First-principles data

With r2SCAN, we obtain for Ta$_{2}$GaC MAX phase a compressive thermal stress along a per unit temperature rise in a fixed cell at 300 K of 4.1 MPa/K, a compressive thermal stress along b per unit temperature rise in a fixed cell at 300 K of 4.1 MPa/K and a thermal pressure slope ∂P$_{th}$/∂T along c at 300 K of 4.2 MPa/K.
With r²SCAN+rVV10, we obtain for C$_{14}$H$_{13}$NO$_{5}$ (P$\bar{1}$) an effective mass of holes at 18° to the a-axis of 6.9 m0, a hole mass along an axis tilted 10° from [1$\bar{1}$1] of 14 m0 and a hole mass along an axis tilted 3° from [011] of 19 m0.
Calculations on Cu1 Hf1 Pd1 Si2 (I$\bar{4}$m2) with r2SCAN (remark: metallic, and in good metals electrons carry most of the heat) yield a Wiedemann–Franz electronic thermal conductivity at 300 K of 45 W/(m K), a bulk modulus divided by modulus of rigidity of 2.38, a longitudinal wave velocity of 5.42 km/s, a speed of sound (transverse waves) of 2.81 km/s, a Debye sound velocity v$_{D}$ of 3.15 km/s, a Debye temp. of 382 K and a glass limit of κ$_{lat}$ of 1.0 W/(m K).
Calculations on Cl1 Ho1 O3 Se1 (Pnma) (T = 600 K) with r2SCAN yield a single-grain lattice thermal conductivity κ$_{l}$ (a axis, 100 nm grain) of 0.61 W/(m K), a b-axis κ$_{ph}$ within one 100 nm crystallite of 1.7 W/(m K) and a c-axis lattice thermal conductivity of a single 100 nm grain of 1.0 W/(m K).
Experiment gives YAs (Fm-3m) a density of 5.59 g/cm³ (298 K) and a cohesive energy of 1043 kJ/mol (heats of formation). Calculations on rock-salt YAs (Fm-3m) with r2SCAN yield a volumetric mass density of 5.51 g/cm³, a cohesive energy E$_{c}$ of 5.31 eV atom⁻¹ and a density of states at the Fermi level of 0.076 per eV per atom.
Calculations on Ba1 Ge4 Hf4 O20 Sr3 (P2) with r2SCAN yield a volumetric mass density of 6.30 g/cm³, an E$_{compound}$ − E$_{competing}$ phases of 4 meV atom⁻¹ and a cohesive energy E$_{c}$ of 6.29 eV atom⁻¹.
Calculations on Cu3 In1 Se4 (I$\bar{4}$2m) with r2SCAN yield a reflectance dip wavelength of 630 nm and a R at the reflectance dip of 3 %.
With r2SCAN, we obtain for Au3 Ba2 Ga6 (P$\bar{6}$2m) a reflectance at a wavelength of 450 nm of 51 %, a reflectance at a wavelength of 550 nm of 55 %, a reflectance at a wavelength of 633 nm of 59 % and a reflectance at a wavelength of 650 nm of 59 %.
Calculations on B4 Ta3 W1 (Pm) with r2SCAN yield a CIELAB lightness L* of 77, a color coordinate a* of 0.00, a yellowness (b*) of 4 and a C* of 4.
With r2SCAN, we obtain for Cd1 Cl6 Li2 Mg1 (R3) an E above hull of 23 meV atom⁻¹, a cohesive energy E$_{c}$ of 3.24 eV atom⁻¹ and a volumetric mass density of 2.90 g/cm³.
With HSE06, we obtain for the C$_{28}$H$_{28}$Cu$_{2}$I$_{2}$N$_{6}$S$_{2}$ (01$\bar{1}$) surface (P$\bar{1}$) (2 H (out of C$_{2}$H$_{2}$) termination above 2 C (out of C$_{2}$H$_{2}$) and C$_{2}$H$_{2}$, from the bulk band edges) a surface ionization potential of 5.08 eV.
With r²SCAN with HSE06 band edges, we obtain for a chlorine atom occupying an oxygen lattice site (ClO) in Ga4 O8 Si1 (C2/m) (4i position, fractional coordinates 0.35, 0, 0.54) a free-to-bound emission linewidth at 300 K (hole capture in charge state 0) of 0.71 eV.